Computed values

With DFT-r2SCAN, we obtain for InFe2Y4Ge4 (C2/m, #12) an average Bader charge of Y of 1.59 e, an average Bader charge of Fe of 0.00 e, an average Bader charge of In of -0.64 e and an average Bader charge of Ge of -1.43 e.
Calculations on a Ru (0001)/TaC (001) (rock salt structure) stack with r2SCAN+rVV10 yield a reversible work per unit area to separate the interface into two free surfaces of 3.94 J m⁻², an effective work of adhesion min(W_sep, 2γ_metal) of 3.94 J m⁻², a wetting angle of 77.6 degrees and an interfacial separation of 2.18 Å.
Calculations on IrFe3Nb2 (P6_3/mmc, #194) with DFT-r2SCAN yield a maximum spin moment within an atomic sphere of 2.71 Bohr magnetons and an energy change from the most favourable altermagnetic order to the most favourable competing order of -185 meV per magnetic atom.
Calculations on AlPt2Ti (P4/mmm, #123) with EAM (force field) (remark: doubtful: it relaxed to a cell whose proportions differ from the given one's by over 8%; without LO-TO splitting) yield a highest phonon wavenumber at q = 0 (without LO–TO splitting) of 276 cm⁻¹.
Calculations on In3Co2La7 (Cmmm, #65) with DFT-r2SCAN yield a real part of the dielectric function at 633 nm of -2.1 and an imaginary part of the dielectric function at 633 nm of 18.
With r2SCAN+U shifted to the HSE06 gap, we obtain for CoCu2YRa2O7 (Pmmm, #47) a calculated absorption edge offset above E_g of 0.59 eV, a direct-transition absorption onset at α = 10 × 10⁴ cm⁻¹ of 2.45 eV, a direct absorption coefficient at 589 nm of 0.086 per μm and an ideal solar cell efficiency for a 0.5 μm thick absorber with direct absorption only of 12.8 %.
Calculations on SnPtPd2 (P4/mmm, #123) ((001) in-plane biaxial strain of -1.5%) with rVV10 yield a Fermi-surface average of v_F of 2.284 10⁵ m/s, an E(ε) − E(0) of 5.082 meV per atom and an avg. in-plane stress (+ = tension) of -3.273 GPa.
Calculations on Cu2PdBa (R3m, #160) with DFT-r2SCAN yield a color coordinate L* of 74, an a* coordinate in CIELAB color space of 3, a b* of -2 and a chroma C* of 3.